Calculated properties

When Sn2AgNi2Pd (space group Cmmm) is calculated with DFT-PBEsol, the unit-cell volume is 210.0 Å³ and the number of atoms in the cell is 12.
When In5Al3P4Sb4 (space group R3m) is calculated with DFT-r2SCAN, the unit-cell volume (hexagonal axes, 48 atoms) is 1351 Å³.
We ran DFT-r2SCAN on MoTaW14 (space group I-42m) and found that its unit-cell volume is 521.5 Å³ and its number of formula units Z is 2.
When IrTi2Si2 (space group P4/mbm) is calculated with HSE12+SOC, the unit-cell volume (Z = 2) is 143.3 Å³ and the volume per atom is 14.33 Å³.
When LiSr4Ta3O12 (space group Im-3m) is calculated with DFT-HSE06, the unit-cell volume is 520.5 Å³ and the number of atoms in the cell is 40.
When SnMoS3Se (space group C2/m) is calculated with rVV10, the unit-cell volume is 534.1 Å³ and the number of atoms in the cell is 24.
We ran PBEsol+D3 on Sn3Cd3S4Se2 (space group C2/m) and found that its unit-cell volume (24 atoms) is 535.7 Å³.
We ran DFT-r2SCAN on GaNb4C2 (space group R-3m) and found that its unit-cell volume (hexagonal axes) is 301.6 Å³ and its number of formula units Z is 3.
When Si2GeO6 (space group C2) is calculated with DFT-PBE, the unit-cell volume (18 atoms) is 246.7 Å³ and the volume per atom is 13.71 Å³.
When TaCuSi (space group P63/mmc) is calculated with DFT-r2SCAN, the unit-cell volume (6 atoms) is 84.52 Å³.
We ran DFT-r2SCAN on Zn2Cd3Mg3S8 (space group C2/m) and found that its unit-cell volume is 585.2 Å³ and its number of formula units Z is 2.
We ran r2SCAN+U on MnLi6Cl8 (space group Fm-3m) and found that its unit-cell volume is 1091 Å³ and its number of atoms in the cell is 60.